When Ba1 Bi2 Sb1 in P4/mmm is calculated with PBEsol, the unit cell volume (Z = 1) is 125.6 Å³. When In2 Te5 in I4/m is calculated with PBE, the conventional cell volume (14 atoms) is 511.3 Å³. We ran MACE-MPA-0 (machine-learned potential) on SnZn3Ti4O12 in Im-3 and found that its cell volume V is 431.1 Å³ and its number of atoms in the cell is 40. We ran PET-OMAD-S (machine-learned potential) on GeSi9 in I-4m2 and found that its volume of the conventional unit cell is 405.3 Å³ and its number of formula units Z is 2. When SnSSe in Cm is calculated with PBEsol+D3(BJ), the volume of the conventional unit cell is 413.0 Å³, the number of formula units Z is 6 and the volume per atom is 22.95 Å³. When CaHf5Pd in P4/nmm is calculated with r2SCAN, the unit-cell volume (14 atoms) is 323.0 Å³. We ran ωB97X on Cs1 S2 Sn1 Te1 in P1 and found that its unit-cell volume (10 atoms) is 369.2 Å³ and its volume per atom is 36.92 Å³. We ran MACE-MPA-0 (machine-learned potential) on InGaAl2P3N in Pm and found that its unit-cell volume (Z = 1) is 154.7 Å³. We ran PBE+U on Ca2 K3 O6 V1 in Fddd and found that its unit-cell volume (96 atoms) is 1395 Å³. When Ba3 C1 Cu2 N4 in P-4m2 is calculated with r2SCAN, the conventional cell volume (10 atoms) is 185.8 Å³. When Ag1 S2 Tm1 in P-42_1m is calculated with r2SCAN, the cell volume (8 atoms) is 168.6 Å³. When As3 Br1 Cl2 Zn6 in P31m is calculated with PET-MAD-S 1.6 (machine-learned potential), the unit cell volume is 297.9 Å³ and the number of formula units Z is 1. When B2 PdAl in Pm-3m is calculated with MACE-MPA-0 (machine-learned potential), the cell volume V is 28.71 Å³ and the number of formula units Z is 1. When Cl2 In1 N1 O2 in Imm2 is calculated with rev-vdW-DF2, the volume of the unit cell (12 atoms) is 239.0 Å³. We ran r2SCAN on Cu2 Si1 Zn1 in R3m and found that its volume of the conventional unit cell (hexagonal axes, 12 atoms) is 149.4 Å³. We ran r²SCAN+rVV10 on CsRb2CuO2 in I4/mmm and found that its conventional cell volume is 296.9 Å³ and its number of atoms in the cell is 12. We ran BEEF-vdW on Al1 C1 V2 in R3m and found that its conventional cell volume (hexagonal axes, 12 atoms) is 144.1 Å³ and its volume per atom is 12.01 Å³. When WMoSe2Te2 in Pm is calculated with PBE+D3(BJ), the unit cell volume is 133.4 Å³, the number of formula units Z is 1 and the volume per atom is 22.23 Å³. We ran SevenNet-0 (machine-learned potential) on PbAl2TiO6 in I-42m and found that its unit cell volume (20 atoms) is 208.1 Å³. We ran MACE-MPA-0 (machine-learned potential) on Cd1 Cu1 O4 Zn2 in Pm and found that its unit cell volume is 106.1 Å³ and its number of atoms in the cell is 8. We ran PET-OMat-S (machine-learned potential) on TiMnFe4 in F-43m and found that its unit cell volume (Z = 4) is 296.6 Å³ and its volume per atom is 12.36 Å³. We ran LDA on Mo1 N3 W2 in P-6m2 and found that its unit cell volume (6 atoms) is 59.32 Å³. When MgZr3N4 in I4/mmm is calculated with PBEsol, the cell volume is 183.6 Å³ and the number of formula units Z is 2. When CoCuPt8 in Cmmm is calculated with HSEsol (remark: doubtful), the conventional cell volume is 286.0 Å³, the number of formula units Z is 2 and the volume per atom is 14.30 Å³. When C3 Mn1 N3 Pt1 in P-1 is calculated with r2SCAN, the volume of the conventional unit cell is 230.6 Å³ and the number of formula units Z is 2. We ran PBE on O4 Ta1 Ti1 in I4_1md and found that its volume of the conventional unit cell is 275.5 Å³, its number of formula units Z is 4 and its volume per atom is 11.48 Å³. We ran r²SCAN+D4 on 3R-MoTe2 in R3m and found that its volume of the unit cell (hexagonal axes) is 234.3 Å³, its number of formula units Z is 3 and its volume per atom is 26.03 Å³. We ran r2SCAN on Ag7 O6 in R-3m and found that its cell volume V (hexagonal axes, Z = 3) is 697.3 Å³. When C2 V3 Zn1 in P6_3/mmc is calculated with HSE06, the unit cell volume is 129.0 Å³ and the number of atoms in the cell is 12. We ran PBEsol on WOS in Cmmm and found that its unit-cell volume is 169.1 Å³, its number of atoms in the cell is 12 and its volume per atom is 14.09 Å³. When Ga4 Mg3 S5 Se4 in P-3m1 is calculated with r²SCAN+rVV10, the cell volume is 348.3 Å³ and the number of formula units Z is 1. When Al10 Cu1 Ni8 Rh1 in I4/mmm is calculated with PET-OMat-S (machine-learned potential), the conventional cell volume is 492.1 Å³ and the number of formula units Z is 2.